* orthorhombic Ir2Si (001)/trigonal CaCd2As2 (0001) contact: r2SCAN+rVV10 with HSE06 band edges (remark: this method failed a lab check: a barrier's change between two metals on one substrate) n-type SBH 0.66 eV, p-type SBH 0.25 eV
* α-Ti3AlC2 (0001)/orthorhombic Sr2PdO3 (001) contact: r2SCAN+rVV10 with HSE06 band edges (remark: this method failed a lab check: a barrier's change between two metals on one substrate) n-type SBH 0.95 eV, p-type SBH 1.08 eV
* interface between Ag (111) and HfO2 (100) (polar orthorhombic hafnia structure): r2SCAN+rVV10 with HSE06 band edges n-type SBH 1.71 eV
* Co2P contact to β-Ga2O3 (100): r2SCAN with HSE06 band edges (remark: this method failed its lab check) n-type SBH 1.43 eV, p-type SBH 2.76 eV
* orthorhombic Co2Si (001)/monoclinic Ta2O5 (100) contact: r2SCAN+rVV10 with HSE06 band edges (remark: this method failed a lab check: a barrier's change between two metals on one substrate) n-type SBH 0.475 eV, p-type SBH 4.21 eV
* ScNi contact to AlP (110): r2SCAN with HSE06 band edges (remark: this method failed its lab check) n-type SBH 0.45 eV, p-type SBH 1.81 eV
* ScAs contact to AlP (110): r2SCAN with HSE06 band edges (remark: this method failed a lab check: a barrier's change between two contacts on one III–V crystal; this method failed a lab check: a barrier's change between two nitrides or other such compounds on Si or Ge) n-type SBH 0.96 eV, p-type SBH 1.29 eV
* P4/mbm V3B2(100) on P42/mbc PdSe(001): r2SCAN+rVV10 with HSE06 band edges (remark: this method failed a lab check: a barrier's change between two metals on one substrate) n-type SBH 0.148 eV, p-type SBH 0.760 eV
* tetragonal FePd (101)/tetragonal Ag4SiO4 (110) contact: r2SCAN+rVV10 with HSE06 band edges (remark: this method failed a lab check: a barrier's change between two metals on one substrate) n-type SBH 0.39 eV, p-type SBH 1.41 eV
* interface between Ir (001) and Ti-terminated CaTiO3 (010) (orthorhombic perovskite type): r2SCAN+rVV10 with HSE06 band edges n-type SBH 0.89 eV
* 4H-SiC covered by a-Al0.8Ta0.2O1.7: r2SCAN with hybrid band edges (remark: a learned potential made the glass; this method failed a lab check: barrier for electrons) conduction band offset (CBO, Al0.8Ta0.2O1.7 relative to 4H-SiC) 1.277 eV
* Pm-3m ScAl3(100) on Pnma BaCu2S2(100): r2SCAN+rVV10 with HSE06 band edges (remark: this method failed a lab check: a barrier's change between two metals on one substrate) n-type SBH 1.19 eV, p-type SBH 0.84 eV
* Ta contact to ZnSe (110): r2SCAN with HSE06 band edges (remark: this method failed a lab check: a barrier's change between two contacts on one III–V crystal; this method failed a lab check: a barrier's change between two nitrides or other such compounds on Si or Ge) n-type SBH 0.67 eV, p-type SBH 1.62 eV
* I4/mmm MoSi2(101) on P63/mmc LaSeF(10-10): r2SCAN+rVV10 with HSE06 band edges (remark: this method failed a lab check: a barrier's change between two metals on one substrate) n-type SBH 0.54 eV, p-type SBH 1.91 eV
* PdAs2 contact to Si (001): r2SCAN with HSE06 band edges (remark: this method failed its lab check) n-type SBH 0.64 eV, p-type SBH 0.47 eV
* Fm-3m ScSe(100) on R-3c ZnCO3(10-14): r2SCAN+rVV10 with HSE06 band edges (remark: this method failed a lab check: a barrier's change between two metals on one substrate) n-type SBH 1.24 eV, p-type SBH 4.60 eV
* Be5Au contact to BAs (110): r2SCAN with HSE06 band edges (remark: this method failed its lab check) n-type SBH 1.63 eV, p-type SBH 0.13 eV
* α-V2C (110)/cubic TiCoSb (110) contact: r2SCAN+rVV10 with HSE06 band edges (remark: this method failed a lab check: a barrier's change between two metals on one substrate) n-type SBH 0.54 eV, p-type SBH 0.86 eV
* P4/mmm TiAl(001) on I-42m Cu2HgSiTe4(001): r2SCAN+rVV10 with HSE06 band edges (remark: this method failed a lab check: a barrier's change between two metals on one substrate) n-type SBH 0.22 eV, p-type SBH 0.47 eV
* hexagonal Hf (0001)/rhombohedral CdCl2 (0001) contact: r2SCAN+rVV10 with HSE06 band edges (remark: this method failed a lab check: a barrier's change between two metals on one substrate) n-type SBH 0.35 eV, p-type SBH 4.51 eV
* 1L h-BN in contact with Zr (0001): r2SCAN+rVV10 with HSE06 band edges n-type SBH 1.822 eV, p-type SBH 3.799 eV
* trigonal PtSe2 (0001)/monoclinic TiS3 (10-1) contact: r2SCAN+rVV10 with HSE06 band edges (remark: this method failed a lab check: a barrier's change between two metals on one substrate) n-type SBH 0.40 eV, p-type SBH 0.69 eV
* Ti2N contact to InAlAs2 (001): r2SCAN with HSE06 band edges (remark: this method failed its lab check) n-type SBH 0.50 eV, p-type SBH 0.86 eV
* interface between Co (0001) and BaO (110) (rock salt type): r2SCAN+rVV10 with HSE06 band edges n-type SBH 0.24 eV